## orthorhombic HfCoSi [Pnma, no. 62], (010) face, 7.6 Å thick
LDA results
theoretical band gap: 0.00 eV

## monoclinic Rb3KCu2Sb2 [Pm, no. 6], uniaxially strained by -3.6% along [100]
r2SCAN results
theoretical band gap: 1.31 eV

## tetragonal Ca2CuO2Br2 [I4/mmm, no. 139]
HSE06 results
theoretical band gap: 3.02 eV

## rutile SnO2 [P42/mnm, no. 136]
HSE06 results
theoretical band gap: 2.79 eV
measured: band gap = 3.6 eV (n-type)